DFT results

r2SCAN shifted to the HSE06 gap run on BaZnAsH [P3m1] finished: calculated offset of the absorption onset above the band gap = 0.24 eV, energy at which direct absorption first reaches 10 per micrometre = 2.22 eV, α at 589 nm (direct transitions only) = 2.4 per μm, theoretical maximum power conversion efficiency of a 0.5 μm thick solar cell from direct absorption = 18.4 %
r2SCAN shifted to the HSE06 gap run on Li₂ThAs₂ [P3̄m1] finished: calculated offset of the absorption onset above the band gap = 0.36 eV, energy at which direct absorption first reaches 10 per micrometre = 1.99 eV, α at 589 nm (direct transitions only) = 18 per μm, theoretical maximum power conversion efficiency of a 0.5 μm thick solar cell from direct absorption = 19.7 %
r2SCAN shifted to the HSE06 gap run on orthorhombic BaSi₂ finished: calculated offset of the absorption onset above the band gap = 0.15 eV, energy at which direct absorption first reaches 10 per micrometre = 1.77 eV, α at 589 nm (direct transitions only) = 19 per μm, theoretical maximum power conversion efficiency of a 0.5 μm thick solar cell from direct absorption = 28.4 %
r2SCAN shifted to the HSE06 gap run on GdLuS₃ [Cmcm] finished: calculated offset of the absorption onset above the band gap = 1.13 eV, energy at which direct absorption first reaches 10 per micrometre = 3.12 eV, α at 589 nm (direct transitions only) = 0.042 per μm, theoretical maximum power conversion efficiency of a 0.5 μm thick solar cell from direct absorption = 6.9 %
r2SCAN+rVV10 shifted to the HSE06 gap run on Ta₃TeI₄Cl₃ [P3m1] finished: calculated offset of the absorption onset above the band gap = 0.00 eV, energy at which direct absorption first reaches 10 per micrometre = 1.86 eV, α at 589 nm (direct transitions only) = 2.6 per μm, theoretical maximum power conversion efficiency of a 0.5 μm thick solar cell from direct absorption = 28.6 %
r2SCAN+rVV10 shifted to the HSE06 gap run on Na₂In₃GaBr₆ [C2/m] finished: calculated offset of the absorption onset above the band gap = 0.15 eV, energy at which direct absorption first reaches 10 per micrometre = 3.30 eV, α at 589 nm (direct transitions only) = 0.00 per μm, theoretical maximum power conversion efficiency of a 0.5 μm thick solar cell from direct absorption = 15.7 %
r2SCAN shifted to the HSE06 gap run on SrCeN₂ [R3̄m] finished: calculated offset of the absorption onset above the band gap = 0.04 eV, energy at which direct absorption first reaches 10 per micrometre = 2.39 eV, α at 589 nm (direct transitions only) = 0.00 per μm, theoretical maximum power conversion efficiency of a 0.5 μm thick solar cell from direct absorption = 19.4 %
r2SCAN+rVV10 shifted to the HSE06 gap run on CaLaPTe [R3m] finished: calculated offset of the absorption onset above the band gap = 0.71 eV, energy at which direct absorption first reaches 10 per micrometre = 2.23 eV, α at 589 nm (direct transitions only) = 4.1 per μm, theoretical maximum power conversion efficiency of a 0.5 μm thick solar cell from direct absorption = 12.6 %
r2SCAN shifted to the HSE06 gap run on KNaCdO₂ [C2/c] finished: calculated offset of the absorption onset above the band gap = 0.06 eV, energy at which direct absorption first reaches 10 per micrometre = 3.34 eV, α at 589 nm (direct transitions only) = 0.00 per μm, theoretical maximum power conversion efficiency of a 0.5 μm thick solar cell from direct absorption = 10.4 %
r2SCAN+rVV10 shifted to the HSE06 gap run on Y₆RuI₁₀ [P1̄] finished: calculated offset of the absorption onset above the band gap = 0.06 eV, energy at which direct absorption first reaches 10 per micrometre = 0.90 eV, α at 589 nm (direct transitions only) = 8.9 per μm, theoretical maximum power conversion efficiency of a 0.5 μm thick solar cell from direct absorption = 17.0 %
r2SCAN shifted to the HSE06 gap run on NaTlPtO₄ [Imma] finished: calculated offset of the absorption onset above the band gap = 0.82 eV, energy at which direct absorption first reaches 10 per micrometre = 3.44 eV, α at 589 nm (direct transitions only) = 0.00 per μm, theoretical maximum power conversion efficiency of a 0.5 μm thick solar cell from direct absorption = 4.6 %
r2SCAN shifted to the HSE06 gap + spin-orbit coupling run on Cs₂KTaPo₄ [I4̄2m] finished: calculated offset of the absorption onset above the band gap = 0.04 eV, energy at which direct absorption first reaches 10 per micrometre = 2.04 eV, α at 589 nm (direct transitions only) = 12 per μm, theoretical maximum power conversion efficiency of a 0.5 μm thick solar cell from direct absorption = 32.0 %
r2SCAN+rVV10 shifted to the HSE06 gap run on Tl₅IBr₄ [I4/mmm] finished: calculated offset of the absorption onset above the band gap = 0.56 eV, energy at which direct absorption first reaches 10 per micrometre = 3.61 eV, α at 589 nm (direct transitions only) = 0.00 per μm, theoretical maximum power conversion efficiency of a 0.5 μm thick solar cell from direct absorption = 8.3 %
r2SCAN shifted to the HSE06 gap run on K₂Ti₂S₅ [C2/c] finished: calculated offset of the absorption onset above the band gap = 0.25 eV, energy at which direct absorption first reaches 10 per micrometre = 2.57 eV, α at 589 nm (direct transitions only) = 0.00 per μm, theoretical maximum power conversion efficiency of a 0.5 μm thick solar cell from direct absorption = 12.4 %
r2SCAN shifted to the HSE06 gap run on chalcopyrite CuAlSe₂ [I4̄2d] finished: calculated offset of the absorption onset above the band gap = 0.14 eV, energy at which direct absorption first reaches 10 per micrometre = 3.60 eV, α at 589 nm (direct transitions only) = 0.00 per μm, theoretical maximum power conversion efficiency of a 0.5 μm thick solar cell from direct absorption = 13.6 %
r2SCAN shifted to the HSE06 gap run on MgMnScS₄ [C2/c] finished: calculated offset of the absorption onset above the band gap = 0.09 eV, energy at which direct absorption first reaches 10 per micrometre = 1.52 eV, α at 589 nm (direct transitions only) = 3.5 per μm, theoretical maximum power conversion efficiency of a 0.5 μm thick solar cell from direct absorption = 30.2 %
r2SCAN+rVV10 shifted to the HSE06 gap run on Rb₂KBi [P6₃/mmc] finished: calculated offset of the absorption onset above the band gap = 0.22 eV, energy at which direct absorption first reaches 10 per micrometre = 1.74 eV, α at 589 nm (direct transitions only) = 33 per μm, theoretical maximum power conversion efficiency of a 0.5 μm thick solar cell from direct absorption = 9.5 %
r2SCAN shifted to the HSE06 gap run on LaErS₃ [Pnma] (remark: 4f levels left out) finished: calculated offset of the absorption onset above the band gap = 0.89 eV, energy at which direct absorption first reaches 10 per micrometre = 3.52 eV, α at 589 nm (direct transitions only) = 0.21 per μm, theoretical maximum power conversion efficiency of a 0.5 μm thick solar cell from direct absorption = 10.1 %
r2SCAN shifted to the HSE06 gap run on CuHgPdO₄ [Imma] finished: calculated offset of the absorption onset above the band gap = 0.62 eV, energy at which direct absorption first reaches 10 per micrometre = 2.56 eV, α at 589 nm (direct transitions only) = 0.38 per μm, theoretical maximum power conversion efficiency of a 0.5 μm thick solar cell from direct absorption = 13.4 %
r2SCAN shifted to the HSE06 gap + spin-orbit coupling run on At₂Cl [C2] finished: calculated offset of the absorption onset above the band gap = 0.31 eV, energy at which direct absorption first reaches 10 per micrometre = 1.80 eV, α at 589 nm (direct transitions only) = 25 per μm, theoretical maximum power conversion efficiency of a 0.5 μm thick solar cell from direct absorption = 23.3 %
r2SCAN shifted to the HSE06 gap run on LiThAsO [P4/nmm] finished: calculated offset of the absorption onset above the band gap = 0.19 eV, energy at which direct absorption first reaches 10 per micrometre = 2.54 eV, α at 589 nm (direct transitions only) = 6.7 per μm, theoretical maximum power conversion efficiency of a 0.5 μm thick solar cell from direct absorption = 27.0 %
r2SCAN+rVV10 shifted to the HSE06 gap run on FeGa₂S₄ [P3̄m1] finished: calculated offset of the absorption onset above the band gap = 0.04 eV, energy at which direct absorption first reaches 10 per micrometre = 1.90 eV, theoretical maximum power conversion efficiency of a 0.5 μm thick solar cell from direct absorption = 23.6 %
r2SCAN shifted to the HSE06 gap run on AgSeH [Ama2] finished: calculated offset of the absorption onset above the band gap = 0.03 eV, energy at which direct absorption first reaches 10 per micrometre = 2.79 eV, α at 589 nm (direct transitions only) = 2.9 per μm, theoretical maximum power conversion efficiency of a 0.5 μm thick solar cell from direct absorption = 30.3 %
r2SCAN+rVV10 shifted to the HSE06 gap run on NaInGeTe₄ [I4̄] finished: calculated offset of the absorption onset above the band gap = 0.66 eV, energy at which direct absorption first reaches 10 per micrometre = 2.45 eV, α at 589 nm (direct transitions only) = 0.49 per μm, theoretical maximum power conversion efficiency of a 0.5 μm thick solar cell from direct absorption = 13.5 %